Simulation summary

r2SCAN+rVV10 predicts that Ga₂S₃ (R-3m, No. 166) has a volume of the unit cell (hexagonal axes) of 282.9 Å³ and a number of formula units Z of 3.

HSE gives BCo₂ (P6₃/mmc, No. 194) a cell volume V (Z = 2) of 54.96 Å³.

GGA-PBE predicts that AuAg3Sn4 (C2/m) has a unit cell volume of 382.9 Å³ and a number of formula units Z of 2.

GGA-PBEsol gives Sc3Pd2GaSn3 (P-6) a cell volume V of 176.5 Å³ and a number of formula units Z of 1.

GGA-PBEsol gives GeNbSiTi (Pmmm, No. 47) a unit cell volume (8 atoms) of 124.4 Å³.

GGA-PBEsol predicts that Ni₇PtSn₈ (P-3m1, No. 164) has a unit cell volume of 275.4 Å³ and a number of formula units Z of 1.

PET-MAD-S 1.6 (machine-learned potential) gives ordered Mg₀.₂₅Cd₀.₇₅S₀.₅Se₀.₅ (P3m1, No. 156) a volume of the conventional unit cell (8 atoms) of 210.8 Å³.

GGA-PBEsol gives Al₆As₃P₂Sb (P31m, No. 157) a unit-cell volume (12 atoms) of 275.5 Å³.

PBE+D3(BJ) gives HfS₂Se₂Sn (P3m1, No. 156) a conventional cell volume of 142.4 Å³ and a number of formula units Z of 1.

r²SCAN gives CoGaZr₃ (C2/m, No. 12) a unit cell volume (Z = 4) of 385.4 Å³.

PET-MAD-S 1.6 (machine-learned potential) gives C₂Nb₂Si₃Ta₃ (Imm2, No. 44) a conventional cell volume (Z = 2) of 289.2 Å³ and a volume per atom of 14.46 Å³.

r²SCAN predicts that InLaSe₂ (Pm, No. 6) has a unit cell volume (4 atoms) of 106.3 Å³.